Computed values

[r²SCAN] HgCdGeO4 (Cmcm): nearest neighbours (Ge–O) = 1.76 Å, nearest neighbours (Hg–O) = 2.09 Å, nearest neighbours (Cd–O) = 2.30 Å
[r²SCAN] theta-Al2O3, N_O-N_O associate: transition level above valence band (+3/+2) = 0.17 eV, transition level above valence band (+2/0) = 0.66 eV, transition level above valence band (0/-2) = 3.06 eV
[optB86b-vdW+U] Li2CrInO4 (No. 12): net magnetic moment = 0.00 μB per atom
[r²SCAN] RbKNaAuF6 (No. 216) (remark: doubtful): mean distance from the Au site to its 6 nearest neighbours = 2.115 Å
[PET-OMAD-S (machine-learned potential)] SrZn2In (No. 216): lowest optical phonon at the zone centre (negative if imaginary) = 77.86 cm⁻¹
[r²SCAN] chalcopyrite ZnSiSb2, (100) plane strained biaxially by +0.5%: lowest optical phonon at the zone centre (negative if imaginary) = 60.65 cm⁻¹
[r²SCAN] SrCuGe2 (No. 63): mean Bader basin volume (Sr) = 18.6 Å³, mean Bader basin volume (Cu) = 16.2 Å³, mean Bader basin volume (Ge) = 23.9 Å³
[LDA] SrCu3Ga (I4mm) (remark: doubtful: it includes the strain energy of another functional's geometry): formation energy = -0.07 eV per atom